First-principles data

## C8H2Mn2O6 (R-3), (02-21) surface, ending in half a plane of O over O, half a plane of O, C, H, Mn, HO, Mn, HC, O, C, C2O2, 2 C, MnC, C, O, CO, 2 C, 2 C, CO, O, C, MnC, 2 C, C2O2, C, O, HC, Mn, HO, Mn, H, C, 2 O, O, O, 2 O and C, from the bulk band edges
hybrid DFT (HSE06) results
surface EA: 3.67 eV

## EuBi2O4I (P4/mmm), (102) surface, ending in O over O and EuBi2I, from the bulk band edges
hybrid DFT (HSE06) results
surface EA: 4.03 eV

## WSrO4(1 1 0) surface (Cmc2_1, No. 36), 3.7 Å film
BEEF-vdW results
surface EA: 2.13 eV

## CeKGeSe4(1 0 -1) surface (P2_1, No. 4), outermost layer Ce, subsurface Se, from the bulk band edges
r2SCAN+rVV10 results
surface EA: 3.21 eV

## SiO2 (I-42d), (110) surface, ending in O over Si, from the bulk band edges
DFT (r2SCAN) results
surface EA: 3.68 eV
experiment: SiO2 (amorphous): surface electron affinity = 0.9 eV (300 K, approximate)

## K3AsS4(0 1 1) surface (Pnma, No. 62), outermost layer S, subsurface KS, from the bulk band edges
hybrid DFT (HSE06) results
surface EA: 2.49 eV

## Hg2MgSe3(1 0 0) surface (Imm2, No. 44), outermost layer Hg2MgSe3, subsurface Hg2MgSe3, from the bulk band edges
hybrid DFT (HSE06) results
surface EA: 5.11 eV

## Ga7InSb8(1 0 0) surface (F-43m, No. 216), outermost layer half a plane of Ga, subsurface 4 Sb, from the bulk band edges
r2SCAN+rVV10 results
surface EA: 4.18 eV

## Au2BaGeSe4(0 1 1) surface (I222, No. 23), outermost layer half a plane of Ba, subsurface Se, from the bulk band edges
r2SCAN+rVV10 results
surface EA: 3.06 eV

## PtTeCl2, two-dimensional (2D) nanosheet
HISS results
EA: 5.28 eV

## AuCsC2(1 1 0) surface (P4/mmm, No. 123), 6.7 Å film
hybrid DFT (HSE06) results
surface EA: 2.11 eV

## CoCl2·H2O(1 1 0) surface (Pna2_1, No. 33), outermost layer H, subsurface H and O, from the bulk band edges
r2SCAN+U+rVV10 results
surface EA: 3.42 eV

## BaCa6O17P4(01-12) surface (R-3m, No. 166), outermost layer BaO, subsurface 2 O, from the bulk band edges
hybrid DFT (HSE06) results
surface EA: -0.60 eV

## GaAg2BSe4(1 1 0) surface (I-4, No. 82), outermost layer Se, subsurface AgB, from the bulk band edges
DFT (r2SCAN) results
surface EA: 4.33 eV

## WMnCa2O6(0 0 1) surface (P2_1/c, No. 14), outermost layer half a plane of Ca, subsurface O, O, O, MnW, O, O, O, 2 Ca and O, from the bulk band edges
r2SCAN+U results
surface EA: 1.01 eV

## VKCs2F6(01-12) surface (R-3m, No. 166), outermost layer KVF4, subsurface F, from the bulk band edges
r2SCAN+U results
surface EA: 2.23 eV